Computed values

compound & space group & theory & result & experimental value \\
\hline
rhombohedral MgIn$_{4}$GeSe$_{8}$ & R3m, rhombohedral & r²SCAN+rVV10 & E$_{hull}$ 54 meV per atom; E$_{coh}$ per atom 3.41 eV atom⁻¹; DOS at E$_{F}$ 0.08 per eV per atom; band value of the electronic specific heat coefficient 2.5 mJ/(mol K²); ρ$_{calc}$ 5.42 g cm⁻³ & - \\
cubic NbVWMo & F$\bar{4}$3m, cubic & r²SCAN & E$_{hull}$ 58 meV per atom; E$_{coh}$ per atom 6.23 eV atom⁻¹; DOS at E$_{F}$ 0.72 per eV per atom; band value of the electronic specific heat coefficient 6.84 mJ/(mol K²); ρ$_{calc}$ 11.25 g cm⁻³; E$_{form}$ (SOC) -0.045 eV atom⁻¹ & - \\
rhombohedral Y$_{4}$Pt$_{2}$Zn & R$\bar{3}$m, rhombohedral & r²SCAN & E$_{hull}$ 46 meV per atom; E$_{coh}$ per atom 5.08 eV atom⁻¹; DOS at E$_{F}$ 0.54 per eV per atom; band value of the electronic specific heat coefficient 8.96 mJ/(mol K²); ρ$_{calc}$ 8.04 g cm⁻³; E$_{form}$ (SOC) -0.882 eV atom⁻¹ & - \\
monoclinic La$_{6}$Ge$_{3}$I$_{5}$ & C2/m, monoclinic & r²SCAN+rVV10 & E$_{hull}$ 0.0 meV per atom; E$_{coh}$ per atom 4.65 eV atom⁻¹; DOS at E$_{F}$ 0.23 per eV per atom; band value of the electronic specific heat coefficient 7.6 mJ/(mol K²); ρ$_{calc}$ 5.52 g cm⁻³; E$_{form}$ (SOC) -1.442 eV atom⁻¹ & - \\
orthorhombic Ce$_{3}$ON$_{2}$ & Immm, orthorhombic & r²SCAN & E$_{hull}$ 0.0 meV per atom; E$_{coh}$ per atom 6.26 eV atom⁻¹; DOS at E$_{F}$ 0.45 per eV per atom; band value of the electronic specific heat coefficient 6.42 mJ/(mol K²); ρ$_{calc}$ 7.91 g cm⁻³ & - \\
monoclinic Y$_{3}$Mg$_{7}$ & C2/m, monoclinic & r²SCAN & E$_{hull}$ 30 meV per atom; E$_{coh}$ per atom 2.51 eV atom⁻¹; DOS at E$_{F}$ 0.67 per eV per atom; band value of the electronic specific heat coefficient 15.8 mJ/(mol K²); ρ$_{calc}$ 2.83 g cm⁻³ & - \\
CeSbOS2 & P21/m & r²SCAN+rVV10 & E$_{hull}$ 0.0 meV per atom; E$_{coh}$ per atom 5.15 eV atom⁻¹; DOS at E$_{F}$ 0.66 per eV per atom; band value of the electronic specific heat coefficient 7.85 mJ/(mol K²); ρ$_{calc}$ 5.54 g cm⁻³; E$_{form}$ (SOC) -1.915 eV atom⁻¹ & - \\
monoclinic MgPdTi$_{6}$S$_{12}$ & C2/m, monoclinic & r²SCAN & E$_{hull}$ 5 meV per atom; E$_{coh}$ per atom 4.96 eV atom⁻¹; DOS at E$_{F}$ 0.47 per eV per atom; band value of the electronic specific heat coefficient 22.2 mJ/(mol K²); ρ$_{calc}$ 3.60 g cm⁻³ & - \\
G-phase Ti$_{6}$Co$_{7}$Al$_{16}$ & - & r²SCAN & E$_{hull}$ 23 meV per atom; E$_{coh}$ per atom 4.58 eV atom⁻¹; DOS at E$_{F}$ 0.62 per eV per atom; band value of the electronic specific heat coefficient 42.0 mJ/(mol K²); ρ$_{calc}$ 4.71 g cm⁻³ & - \\
TiV5C4 & C2/m & r²SCAN & E$_{hull}$ 80 meV per atom; E$_{coh}$ per atom 6.45 eV atom⁻¹; DOS at E$_{F}$ 0.52 per eV per atom; band value of the electronic specific heat coefficient 12.2 mJ/(mol K²); ρ$_{calc}$ 5.55 g cm⁻³ & - \\
hexagonal La$_{3}$CuAl$_{3}$Sn$_{2}$ & P$\bar{6}$2m, hexagonal & r²SCAN & E$_{hull}$ 93 meV per atom; E$_{coh}$ per atom 4.27 eV atom⁻¹; DOS at E$_{F}$ 0.45 per eV per atom; band value of the electronic specific heat coefficient 9.45 mJ/(mol K²); ρ$_{calc}$ 5.91 g cm⁻³; E$_{form}$ (SOC) -0.604 eV atom⁻¹ & - \\
SrAu3Ge3 & P21/m & r²SCAN & E$_{hull}$ 137 meV per atom; E$_{coh}$ per atom 3.65 eV atom⁻¹; DOS at E$_{F}$ 0.29 per eV per atom; band value of the electronic specific heat coefficient 4.83 mJ/(mol K²); ρ$_{calc}$ 9.02 g cm⁻³; E$_{form}$ (SOC) -0.275 eV atom⁻¹ & - \\
rhombohedral Ca$_{2}$Pt$_{6}$SiB & R$\bar{3}$m, rhombohedral & r²SCAN & E$_{hull}$ 45 meV per atom; E$_{coh}$ per atom 5.79 eV atom⁻¹; DOS at E$_{F}$ 0.22 per eV per atom; band value of the electronic specific heat coefficient 5.1 mJ/(mol K²); ρ$_{calc}$ 12.43 g cm⁻³; E$_{form}$ (SOC) -0.835 eV atom⁻¹ & - \\
orthorhombic BaY$_{2}$CrN$_{4}$ & Cmcm, orthorhombic & r²SCAN & E$_{hull}$ 94 meV per atom; E$_{coh}$ per atom 5.50 eV atom⁻¹; DOS at E$_{F}$ 0.19 per eV per atom; band value of the electronic specific heat coefficient 3.68 mJ/(mol K²); ρ$_{calc}$ 5.71 g cm⁻³ & - \\
cubic VMnIrZn & F$\bar{4}$3m, cubic & r²SCAN & E$_{hull}$ 75 meV per atom; E$_{coh}$ per atom 4.46 eV atom⁻¹; DOS at E$_{F}$ 0.68 per eV per atom; band value of the electronic specific heat coefficient 6.40 mJ/(mol K²); ρ$_{calc}$ 11.06 g cm⁻³; E$_{form}$ (SOC) -0.330 eV atom⁻¹ & - \\
tetragonal Ti$_{4}$NiIr$_{3}$ & I4/mmm, tetragonal & r²SCAN & E$_{hull}$ 47 meV per atom; E$_{coh}$ per atom 6.39 eV atom⁻¹; DOS at E$_{F}$ 1.05 per eV per atom; band value of the electronic specific heat coefficient 19.84 mJ/(mol K²); ρ$_{calc}$ 11.81 g cm⁻³; E$_{form}$ (SOC) -0.790 eV atom⁻¹ & - \\
monoclinic SrCa$_{2}$YSe$_{4}$ & P2/m, monoclinic & r²SCAN+rVV10 & E$_{hull}$ 34 meV per atom; E$_{coh}$ per atom 4.93 eV atom⁻¹; DOS at E$_{F}$ 0.25 per eV per atom; band value of the electronic specific heat coefficient 4.72 mJ/(mol K²); ρ$_{calc}$ 4.56 g cm⁻³ & - \\
Ni3Sn-type La$_{3}$Al & P6$_{3}$/mmc, hexagonal & r²SCAN & E$_{hull}$ 0.0 meV per atom; E$_{coh}$ per atom 4.11 eV atom⁻¹; DOS at E$_{F}$ 1.15 per eV per atom; band value of the electronic specific heat coefficient 10.80 mJ/(mol K²); ρ$_{calc}$ 5.95 g cm⁻³ & density 5.971 g/cm³ (hexagonal, X-ray density) \\
tetragonal LaNiAgGa$_{2}$ & P4/nmm, tetragonal & r²SCAN & E$_{hull}$ 23 meV per atom; E$_{coh}$ per atom 3.95 eV atom⁻¹; DOS at E$_{F}$ 0.62 per eV per atom; band value of the electronic specific heat coefficient 7.30 mJ/(mol K²); ρ$_{calc}$ 7.73 g cm⁻³ & - \\
Ca2Pt2Sn & Immm & r²SCAN & E$_{hull}$ 29 meV per atom; E$_{coh}$ per atom 4.75 eV atom⁻¹; DOS at E$_{F}$ 0.47 per eV per atom; band value of the electronic specific heat coefficient 5.60 mJ/(mol K²); ρ$_{calc}$ 8.66 g cm⁻³; E$_{form}$ (SOC) -0.966 eV atom⁻¹ & - \\
monoclinic Sr$_{4}$Pd$_{2}$Ag & Cm, monoclinic & r²SCAN & E$_{hull}$ 29 meV per atom; E$_{coh}$ per atom 3.05 eV atom⁻¹; DOS at E$_{F}$ 0.38 per eV per atom; band value of the electronic specific heat coefficient 6.37 mJ/(mol K²); ρ$_{calc}$ 4.88 g cm⁻³ & - \\
hexagonal Ta$_{4}$InC$_{2}$S & P$\bar{6}$m2, hexagonal & r²SCAN & E$_{hull}$ 100 meV per atom; E$_{coh}$ per atom 7.19 eV atom⁻¹; DOS at E$_{F}$ 0.32 per eV per atom; band value of the electronic specific heat coefficient 6.16 mJ/(mol K²); ρ$_{calc}$ 12.74 g cm⁻³; E$_{form}$ (SOC) -0.635 eV atom⁻¹ & - \\
tetragonal TiNbPd$_{6}$ & P4/mmm, tetragonal & r²SCAN & E$_{hull}$ 73 meV per atom; E$_{coh}$ per atom 4.94 eV atom⁻¹; DOS at E$_{F}$ 0.79 per eV per atom; band value of the electronic specific heat coefficient 14.88 mJ/(mol K²); ρ$_{calc}$ 10.72 g cm⁻³ & - \\
monoclinic La$_{3}$AuIn$_{3}$ & C2/m, monoclinic & r²SCAN & E$_{hull}$ 45 meV per atom; E$_{coh}$ per atom 3.91 eV atom⁻¹; DOS at E$_{F}$ 0.61 per eV per atom; band value of the electronic specific heat coefficient 10.15 mJ/(mol K²); ρ$_{calc}$ 7.59 g cm⁻³; E$_{form}$ (SOC) -0.723 eV atom⁻¹ & - \\